First-principles data

crystal  space group  functional  remark  result
Mn2Ga2AlIn  Amm2  DFT-HSE06  doubtful  cell volume 235.1 Å³; number of atoms in the cell 12; volume per atom 19.59 Å³
PdNi2Ga  P4/mmm  PET-OMat-S (machine-learned potential)  -  conventional cell volume (4 atoms) 50.79 Å³; volume per atom 12.70 Å³
HfV3O8  Pm  DFT-PBEsol  -  unit cell volume (Z = 1) 196.5 Å³
La2Au2Zn  P4/mbm  DFT-r2SCAN  -  unit cell volume 258.6 Å³; number of atoms in the cell 10; volume per atom 25.86 Å³
ThZr2O6  C2/m  MACE-MPA-0 (machine-learned potential)  -  unit cell volume (18 atoms) 273.6 Å³
Y2Ta2Rh3  R-3m  MACE-MPA-0 (machine-learned potential)  -  conventional cell volume (hexagonal axes, Z = 3) 451.1 Å³
Au2InSeS2  Cc  DFT-PBEsol  -  unit cell volume 540.1 Å³; number of atoms in the cell 24
Fe2OsSi  F-43m  DFT-r2SCAN  -  volume of the conventional unit cell (16 atoms) 194.4 Å³
B3N2P  I-4m2  DFT-PBE  -  unit cell volume 92.68 Å³; number of atoms in the cell 12
BaAuO2  R-3m  DFT-PBEsol  -  volume of the unit cell (hexagonal axes) 275.1 Å³; number of formula units Z 3
KNa2AuO2  Pnnm  DFT-HSE06  -  volume of the conventional unit cell 218.7 Å³; number of atoms in the cell 12; volume per atom 18.22 Å³
TiSi2N4  Pnma  DFT-r2SCAN  -  conventional cell volume 317.8 Å³; number of atoms in the cell 28
Ba3Mg3Pd3Zn2Cd  Cm  DFT-r2SCAN  -  volume of the conventional unit cell 651.4 Å³; number of formula units Z 2
low quartz (silicon(IV) oxide)  -  DFT-r2SCAN  -  unit-cell volume (9 atoms) 113.8 Å³
YIn2AsSe3  P3m1  HSE06+D3  -  cell volume V 192.8 Å³; number of atoms in the cell 7
HgGaAlTe3Se  P1  DFT-PBEsol  -  volume of the conventional unit cell 209.5 Å³; number of formula units Z 1
Pd5B  Cm  DFT-r2SCAN  -  cell volume (12 atoms) 164.4 Å³
MgSbF5  Pnma  DFT-HSE06  -  unit cell volume 420.6 Å³; number of formula units Z 4; volume per atom 15.02 Å³
Y2NbBe4S  R-3m  DFT-r2SCAN  -  unit-cell volume (hexagonal axes, 24 atoms) 376.6 Å³; volume per atom 15.69 Å³
LiRhP  F-43m  DFT-PBE  -  unit cell volume (Z = 4) 167.8 Å³
Zr9Pd11  I4/m  SevenNet-0 (machine-learned potential)  -  conventional cell volume (Z = 2) 749.4 Å³
Li3NbTe4  P-43m  DFT-PBEsol  -  volume of the conventional unit cell (Z = 1) 277.8 Å³
LaAuZn2Sn  Imm2  PET-OMat-S (machine-learned potential)  -  unit-cell volume 223.7 Å³; number of atoms in the cell 10; volume per atom 22.37 Å³
rock salt stannous telluride  Fm-3m  r2SCAN+rVV10  -  unit cell volume (Z = 4) 255.3 Å³
BaIn4Ga  Cmcm  DFT-r2SCAN  -  volume of the conventional unit cell (Z = 4) 670.6 Å³
Rh2FeSb  I4/mmm  DFT-r2SCAN  -  unit cell volume (8 atoms) 119.0 Å³
layered perovskite K2SrTa2O7  -  r2SCAN+rVV10  -  cell volume (24 atoms) 340.8 Å³; volume per atom 14.20 Å³
Sr3Al3Ge2TaO14  P321  DFT-HSE06  -  volume of the conventional unit cell (23 atoms) 303.3 Å³
Ti5Pb3  P6_3/mcm  DFT-PBEsol  -  unit cell volume 310.3 Å³; number of formula units Z 2
LaYBi2  P4/mmm  HSEsol  -  cell volume (4 atoms) 132.1 Å³; volume per atom 33.03 Å³
NiFeSe4  P2_1/c  DFT-r2SCAN  -  unit cell volume 205.8 Å³; number of atoms in the cell 12; volume per atom 17.15 Å³
Sc2BiTe  P6_3/mmc  r2SCAN+rVV10  -  conventional cell volume (Z = 2) 208.6 Å³